Calculated properties

Formula & Space group & System & Functional & Remark & Result & experimental value \\
\hline
Ag5AuIn2 & Pbam & - & r2SCAN & - & CIELAB lightness L* 92; a* 0.00; CIE b* 5; metric chroma C*_ab 5 & - \\
BaPdGe2 & R-3m & - & r2SCAN & - & ε_2^inter(3 eV) 11; ε_2^inter(5 eV) 7.1 & - \\
TmCu4Ag & F-43m & - & r2SCAN & metallic, and in good metals electrons carry most of the heat & B/G 2.77; speed of longitudinal sound waves 4.26 km s⁻¹; speed of sound (transverse waves) 2.10 km s⁻¹; v_m 2.36 km s⁻¹; Debye temperature θ_D 288 K; amorphous limit of the lattice thermal conductivity 0.79 W m⁻¹ K⁻¹ & - \\
Ba2PbUS6 & C2/m & - & r²SCAN+rVV10 & - & theoretical minimum direct band gap with spin-orbit coupling 0.62 eV & - \\
MoZnAl2 & I4/mmm & - & r2SCAN & - & mass density 6.11 g cm⁻³; signed distance to the hull of all other phases (positive above) -20 meV/atom; E_coh 3.87 eV per atom; density of states at the Fermi energy 0.07 per eV per atom & - \\
alpha-NbO2 & I41/a & - & rev-vdW-DF2 & - & theoretical band gap 0.5 eV & band gap = 0.88 eV \\
VCo2Pt & P4/mmm & - & PBEsol & - & lowest zone-center optical phonon frequency (negative if imaginary) 103.8 cm⁻¹ & - \\
Mn6GaSn2Si3 & Cmmm & under an applied pressure of 16 GPa & PBEsol+DMFT & - & largest lasting magnetic moment of any d shell in the paramagnetic regime 0.904 Bohr magnetons; highest instantaneous on-site magnetic moment of the d electrons 2.076 Bohr magnetons; quasiparticle mass enhancement 1.774 & - \\
YMoN3 & Cmcm & - & AM05 & - & theoretical band gap 0.6 eV & - \\
Ba7La & Fm-3m & - & r2SCAN & - & g(E_F) 0.97 per eV per atom & - \\
Bi2WO4(TeO3)2 & C2/c & - & r²SCAN+rVV10 & - & B/G 2.06; speed of longitudinal sound waves 3.61 km s⁻¹; speed of sound (transverse waves) 1.96 km s⁻¹; v_m 2.19 km s⁻¹; Debye temperature θ_D 269 K; amorphous limit of the lattice thermal conductivity 0.71 W m⁻¹ K⁻¹ & - \\
MnCu3 & I4/mmm & - & r2SCAN & - & net spin moment 1.0 μB/atom & - \\